InGa3As2SbP (space group Pm); TASK; theoretical lowest direct band-gap energy E$_{dir}$ 0.361 eV
orthorhombic YbPdSn$_{2}$ (space group Cmcm); r2SCAN; nearest-neighbour Pd–Sn distance 2.77 Å; nearest-neighbour Yb–Pd distance 3.03 Å
orthorhombic NbS (space group Cmcm); HSE06; theoretical bandgap energy 0.0 eV
Ag3CuTeSe (space group I213); HSE06+D3; theoretical bandgap energy 0.9 eV
hexagonal CsSb$_{4}$O$_{6}$Br (space group P6/mmm); HSE06; theoretical minimum direct energy gap 4.00 eV; theoretical E$_{g}$ (with SOC) 3.74 eV; theoretical spin-orbit-corrected direct band-gap energy 3.90 eV
monoclinic LiO$_{2}$I (space group C2/c); AM05 (remark: doubtful: it includes the strain energy of another functional's geometry); ΔE$_{f}$ -0.8 eV/atom
monoclinic Sc$_{5}$Ru (space group C2/m); r2SCAN; shear modulus 39 GPa; Young's modulus of elasticity 97 GPa
monoclinic ordered Hf$_{0.2}$Zr$_{0.8}$Se$_{2}$ (space group C2/m), isolated sheet, 2 ML; HSE06+D3; cleaving energy 0.3 J m⁻²
triclinic Fr$_{3}$NaLi$_{2}$(BO$_{3}$)$_{2}$ (space group P$\bar{1}$); r2SCAN; 2p-projected electron count per B site in the occupied bands 1.1; VBM-referenced center of mass of the occupied B 2p partial DOS -3.53 eV; 2p-projected electron count per O site in the occupied bands 5.2; VBM-referenced center of mass of the occupied O 2p partial DOS -1.97 eV
rhombohedral BaMg$_{2}$Ga$_{4}$Al (space group R$\bar{3}$m); r2SCAN; nearest-neighbour Ga–Al distance 2.62 Å; nearest-neighbour Mg–Ga distance 2.80 Å; nearest-neighbour Ba–Ga distance 3.45 Å
monoclinic CuAgAl (space group C2/m); r2SCAN; density of states at the Fermi energy 0.24 per eV per atom
orthorhombic GeV$_{2}$O$_{4}$F$_{2}$ (space group Pnma); r2SCAN+U shifted to the HSE06 gap; refractive index at 589 nm for light polarized along a 1.89; b-axis refractive index at 589 nm 1.90; refractive index along the c axis at 589 nm 1.88